DFT results

SrCa3Pb2Sn2O12 (P1)
functional: optB86b-vdW
remark: doubtful: it includes the strain energy of another functional's geometry
mixing energy relative to Sr2PbSnO6 and Ca2PbSnO6 in the P21/c structure: 5.913 meV/atom